gold oxide Au2O3 (space group Fdd2, no. 43), O-site C, 16b site (0.02, 0.33, 0.13), in equilibrium with the compound's decomposition products
functional: r²SCAN with HSE06 band edges
remark: further charges may be stable
formation energy in the 0 charge state with the Fermi level at the valence band maximum: 6.80 eV
formation energy in the -1 charge state with the Fermi level at the valence band maximum: 8.88 eV

indium aluminum antimonide InAl2Sb3 (space group Cc, no. 9), Al-site Si, under growth conditions most conducive to the defect, on the 4a site at (0.0, 0.42, 1.0)
functional: r²SCAN+rVV10 with HSE06 band edges
formation energy in the +1 charge state with the Fermi level at the valence band maximum: 0.12 eV
formation energy in the 0 charge state with the Fermi level at the valence band maximum: 1.65 eV
formation energy in the -1 charge state with the Fermi level at the valence band maximum: 2.83 eV
formation energy in the -2 charge state with the Fermi level at the valence band maximum: 4.84 eV
formation energy in the -3 charge state with the Fermi level at the valence band maximum: 7.02 eV

CdInSbTe (space group R3m, no. 160), Te-site N, in the growth regime where the defect forms most readily
functional: r²SCAN+rVV10 with HSE06 band edges
formation energy in the 0 charge state with the Fermi level at the valence band maximum: 2.79 eV
formation energy in the -1 charge state with the Fermi level at the valence band maximum: 2.82 eV

MgSe2O5 (space group Pbcn), Li on Mg's site, in the growth that favours it most
functional: r²SCAN with HSE06 band edges
remark: further charges may be stable
formation energy in the -1 charge state with the Fermi level at the valence band maximum: 2.05 eV